{"formula": "Cd6 Te7 Zn1", "sg": "R3m", "xc": "DFT-PBEsol", "mean electron effective mass [m_e]": 0.06}
{"formula": "Y2(CN2)3 (yttrium carbodiimide)", "sg": "C2/m", "case": "N(i) center", "xc": "r²SCAN with HSE06 band edges", "remark": "further charges may be stable", "zero phonon line (hole capture at charge -1) [eV]": 2.01, "relaxation energy (hole capture at charge -1) [eV]": 0.91, "mean phonon energy (hole capture at charge -1) [meV]": 65, "lower bound on the Huang Rhys factor (hole capture at charge -1)": 14.1, "classical barrier to nonradiative capture (hole capture at charge -1) [eV]": 0.33, "emission peak if radiative (hole capture at charge -1) [eV]": 1.10}
{"formula": "Ca1 Ge2 Na1 Ru1", "sg": "C2/m", "case": "neutral V(Ru) center, Ru-rich growth conditions", "xc": "DFT-r2SCAN", "formation energy [eV]": 1.20}
{"formula": "Ga1 Nb1 Pt1 Ru1", "sg": "I-4m2", "xc": "DFT-r2SCAN", "field gradient Vzz (Nb) [×10²¹ V/m²]": -2.78, "field gradient's asymmetry (Nb)": 0.00, "quadrupole coupling size (Nb) [MHz]": 21.5, "highest NQR line (Nb) [MHz]": 3.58, "field gradient Vzz (Ru) [×10²¹ V/m²]": -2.17, "field gradient's asymmetry (Ru)": 0.00}
{"formula": "Ba3Sc4O9", "sg": "R-3", "xc": "SOGGA", "remark": "doubtful: it includes the strain energy of another functional's geometry", "formation energy [eV/atom]": -3.29}
{"formula": "Nb1 O4 Tl1", "sg": "P2/c", "xc": "DFT-r2SCAN", "formation energy [eV/atom]": -2.04}
{"formula": "Nb12Ga3Si", "sg": "Pmmm", "xc": "DFT-r2SCAN", "reflectance (450 nm) [%]": 53, "reflectance (550 nm) [%]": 58, "reflectance (633 nm) [%]": 57, "reflectance (650 nm) [%]": 57}
{"formula": "CSe2", "sg": "Pa-3", "xc": "rVV10", "mean electron effective mass [m_e]": 1.66}
{"formula": "Se2 Te1 Zn3", "sg": "P31m", "xc": "DFT-PBEsol", "volume [Å³/atom]": 24.2}
{"formula": "C14H20O2S", "sg": "P1", "xc": "DFT-HSE06", "calculated band gap [eV]": 4.45}
{"formula": "α-V2O5", "sg": "Pmmn", "case": "electrons", "xc": "HSE06+SOC", "Seebeck coefficient at 300 K (doping 1e+18 per cm³) [μV/K]": -645, "Seebeck coefficient at 300 K (doping 1e+19 per cm³) [μV/K]": -447, "Seebeck coefficient at 300 K (doping 1e+20 per cm³) [μV/K]": -254, "Seebeck coefficient at 300 K (doping 1e+21 per cm³) [μV/K]": -94}
{"formula": "Br1 Cl2 H1 Rb4", "sg": "P2/m", "case": "[100] axis strained uniaxially by -1%", "xc": "DFT-PBEsol", "energy relative to the unstrained cell [meV/atom]": 0.168, "uniaxial stress, positive in tension [GPa]": -0.153}
{"formula": "Ni4 Y1 Zr1", "sg": "F-43m", "xc": "DFT-r2SCAN", "unscreened plasma energy of free electrons [eV]": 3.46, "lowest plasmon [eV]": 11.11, "plasmonic quality −ε1/ε2 at 633 nm": 0.53, "sunlight absorbed by an opaque piece [%]": 35, "daylight through a 10 nm film [%]": 20, "mean interband ε2 from 800 to 2500 nm": 55}
{"formula": "Hg3 K6 O1", "sg": "C2/m", "case": "pressurized to 1 GPa", "xc": "DFT-PBEsol", "remark": "without LO-TO splitting", "highest zone-center phonon frequency [cm-1]": 294}
{"formula": "In1 Mg3 Sc2", "sg": "Fmmm", "xc": "DFT-r2SCAN", "shear modulus [GPa]": 38.0, "Young's modulus [GPa]": 92.3, "Poisson ratio": 0.22, "density [g/cm³]": 3.37, "hydrostatic bulk modulus [GPa]": 54.0, "universal anisotropy index": 0.11}
{"formula": "O6 Pu1 Tl1 W1", "sg": "Imma", "xc": "r²SCAN+U", "electrons per atom (filled shells, Pu 5f)": 4.6, "band centre from the valence band top (filled shells, Pu 5f) [eV]": -1.84, "electrons per atom (filled shells, W 5d)": 2.9, "band centre from the valence band top (filled shells, W 5d) [eV]": -4.46, "electrons per atom (filled shells, O 2p)": 4.7, "band centre from the valence band top (filled shells, O 2p) [eV]": -2.52}
{"formula": "Ti4MnRu3", "sg": "P4/mmm", "case": "(103) surface", "xc": "DFT-r2SCAN", "work function [eV]": 4.24}
{"formula": "CH5MnO4P", "sg": "Pnma", "xc": "r²SCAN+rVV10", "largest spin moment within a sphere [μB]": 4.18, "best other order less best altermagnet [meV per magnetic atom]": 0.0}
{"formula": "Pd12InBi3", "sg": "P4/mmm", "xc": "DFT-r2SCAN", "volume [Å³/atom]": 16.9}
{"formula": "Bi4 S3 Te3", "sg": "R3m", "xc": "HSE06+SOC", "undoped conductivity over relaxation time (a, 900 K) [×10¹⁸ per Ω m s]": 3.1}
{"formula": "Ho2O2S", "sg": "P-3m1", "case": "holes", "xc": "DFT-HSE06", "Seebeck coefficient at 900 K (doping 1e+18 per cm³) [μV/K]": 726, "Seebeck coefficient at 900 K (doping 1e+19 per cm³) [μV/K]": 528, "Seebeck coefficient at 900 K (doping 1e+20 per cm³) [μV/K]": 330, "Seebeck coefficient at 900 K (doping 1e+21 per cm³) [μV/K]": 138}
{"formula": "As1 Be2 P3 Sn2", "sg": "C2", "xc": "BSE on r²SCAN", "linear dichroism of the Be K edge [Mb]": 1.47, "depth of the Be K edge's first peak under the conduction band by the Bethe-Salpeter equation [eV]": -2.0}
{"formula": "S1 Te2 Zn3", "sg": "C222", "case": "biaxial ε_∥ = -0.75%, (001) plane", "xc": "DFT-HSE06", "lattice constant a [Å]": 4.212, "lattice constant b [Å]": 6.970, "lattice constant c [Å]": 9.423, "density [g/cm³]": 5.804, "mean distance to the nearest neighbour [Å]": 2.550, "shortest distance from S to its first shell of neighbours [Å]": 2.456}
{"formula": "amorphous Ge34Te35Se31", "xc": "r²SCAN+rVV10", "remark": "a learned potential made the glass; its conductivities tend to be high", "Cahill-Pohl minimum thermal conductivity at 300 K [W/(m K)]": 0.27, "Cahill-Pohl minimum thermal conductivity at high temperature [W/(m K)]": 0.27, "longitudinal speed of sound [km/s]": 2.30, "transverse speed of sound [km/s]": 1.27}